r²SCAN gives La4Ag3In [R-3m] a heat of formation of -0.36 eV per atom.

r²SCAN gives HfMnZn2 [P21/m] (no spin) a heat of formation of -0.11 eV per atom.

optPBE-vdW predicts that Mo4Se3Te5 [Cm] (remark: doubtful: it includes the strain energy of another functional's geometry) has a heat of formation of -0.37 eV per atom.

r²SCAN predicts that NaTlSe2S [Cm] has a heat of formation of -0.51 eV per atom.

WC predicts that NbTaAl [P63/mmc] (remark: doubtful: it includes the strain energy of another functional's geometry) has a heat of formation of -0.16 eV per atom.

r²SCAN predicts that Mn2PdNiSb2 [R3m] (remark: doubtful: it includes the strain energy of another functional's geometry) has a heat of formation of -0.43 eV per atom.

r2SCAN+rVV10 gives Hf2FeCu3Al2 [P3m1] a heat of formation of -0.24 eV per atom.

GGA-PBEsol gives Eu4Pt [P2/m] a heat of formation of -0.43 eV per atom.

PET-OMAD-S (machine-learned potential) gives W4MoC5 [Amm2] a heat of formation of -0.23 eV per atom.

HSE06+D3(BJ) gives AgZnCl3 [Cmc21] a heat of formation of -1.03 eV per atom.

PET-MAD-S 1.6+D3(BJ) (machine-learned potential) predicts that Zn4SeSPo2 [I-4] has a heat of formation of -0.57 eV per atom.

r²SCAN predicts that Ti2AlSi2 [Pmmn] has a heat of formation of -0.61 eV per atom.

LAK gives Ti3Se2 [I4/mmm] (remark: doubtful: it includes the strain energy of another functional's geometry) a heat of formation of -0.94 eV per atom.

PET-OMat-S (machine-learned potential) predicts that CsCl-type RuSi [Pm-3m] has a heat of formation of -0.62 eV per atom. Measurements on RuSi (phase not stated) find a formation enthalpy of -15.9 kcal/mol (298 K).

RPA@PBEsol gives V6N [P-31m] (remark: doubtful: it includes the strain energy of another functional's geometry) a heat of formation of -0.27 eV per atom.

rev-vdW-DF2 predicts that tetragonal BiOBr [P4/nmm] has a heat of formation of -1.22 eV per atom. Measurements on it find a formation enthalpy of -1.03 eV/atom.

r²SCAN gives Y5RuPt2 [Pbam] a heat of formation of -0.82 eV per atom.

r2SCAN+rVV10 predicts that Cu2HgSn2O4 [P1] has a heat of formation of -1.24 eV per atom.

r²SCAN gives Sr3Ag4Ga2 [C2/m] a heat of formation of -0.33 eV per atom.

r²SCAN gives TiPd8Sn2 [C2/m] a heat of formation of -0.50 eV per atom.

r²SCAN gives NiCu11Al8 [R-3m] a heat of formation of -0.24 eV per atom.

r2SCAN+rVV10 gives C12H11IO4 [P-1] a heat of formation of -0.25 eV per atom.

r²SCAN gives Pd3Au2B [Immm] a heat of formation of -0.17 eV per atom.

PET-MAD-S 1.6 (machine-learned potential) predicts that Hf2PdCu [P4/mmm] has a heat of formation of -0.34 eV per atom.